InAlO3 [R3m] by PBE → volume of the conventional unit cell (hexagonal axes) 164.1 Å³, number of formula units Z 3, volume per atom 10.94 Å³
C1 Ge3 V5 [No. 193] by r2SCAN → volume of the conventional unit cell 228.6 Å³, number of atoms in the cell 18, volume per atom 12.70 Å³
Br4 F2 Rb2 V1 [No. 139] by r2SCAN → volume of the conventional unit cell 532.2 Å³, number of formula units Z 2, volume per atom 29.56 Å³
ferroelectric LiNbO3 [R3c] by MACE-MPA-0 (machine-learned potential) → volume of the conventional unit cell (hexagonal axes) 335.5 Å³, number of atoms in the cell 30
Al1 Ga1 Ni2 Sn1 [No. 8] by PBEsol → volume of the conventional unit cell (10 atoms) 147.6 Å³
Ca3 Nb2 O9 Sr1 [No. 164] by SevenNet-0+D3(BJ) (machine-learned potential) → volume of the conventional unit cell 229.0 Å³, number of formula units Z 1
Rb (rubidium) [No. 139] by MACE-MPA-0 (machine-learned potential) (remark: doubtful) → volume of the conventional unit cell (2 atoms) 176.8 Å³
YAuO3 [R-3c] by PBEsol → volume of the conventional unit cell (hexagonal axes, Z = 6) 381.2 Å³, volume per atom 12.71 Å³
Cd3 S1 Se2 [No. 146] by Stillinger-Weber (force field) → volume of the conventional unit cell (hexagonal axes, 36 atoms) 961.2 Å³
TiGe2V2O10 [P42/mnm] by r²SCAN+U → volume of the conventional unit cell 292.2 Å³, number of formula units Z 2
Ba1 In1 Pt2 [No. 166] by r2SCAN → volume of the conventional unit cell (hexagonal axes, 12 atoms) 310.9 Å³
KNaZnTe2 [C2/c] by r²SCAN+rVV10 → volume of the conventional unit cell (20 atoms) 667.0 Å³, volume per atom 33.35 Å³